Computed values

## Ca2ZrSnO6 (Amm2)
SevenNet-l3i5 (machine-learned potential) results
cell volume V: 284.6 Å³
number of formula units Z: 2
volume per atom: 14.23 Å³

## ScLuF6 (P2/m, no. 10)
r2SCAN results
unit cell volume (8 atoms): 103.1 Å³
volume per atom: 12.89 Å³

## Ta2RuAu (I4/mmm)
r2SCAN results
unit-cell volume (Z = 2): 130.2 Å³

## TiMo3S4Se4 (Pmm2, no. 25)
rev-vdW-DF2 results
unit cell volume (12 atoms): 232.0 Å³

## Mg2RhGe (P63/mmc, no. 194)
r2SCAN+rVV10 results
unit-cell volume: 137.0 Å³
number of formula units Z: 2

## Ga4CO4 (Cmc21, no. 36)
r2SCAN results
unit cell volume: 488.8 Å³
number of formula units Z: 4

## dialuminum triselenide (Cc, no. 9)
r2SCAN results
volume of the conventional unit cell (20 atoms): 504.6 Å³

## NaGaPbO4 (I-4, no. 82)
MACE-MPA-0 (machine-learned potential) results
unit-cell volume: 246.7 Å³
number of atoms in the cell: 14